Calculated properties

Task: estimate the HSE06 with spin-orbit coupling result for K2Se3 [Cmc21].
Answer: minimum direct gap minus fundamental gap from HSE06 with spin-orbit coupling 0.10 eV and HSE06 band gap reduction due to spin-orbit coupling 0.01 eV

Q: What does HSE06 with spin-orbit coupling give for Bi2Ge2TeSe4 [P-3m1]?
A: The minimum direct gap minus fundamental gap from HSE06 with spin-orbit coupling is 0.04 eV and the HSE06 band gap reduction due to spin-orbit coupling is 0.57 eV.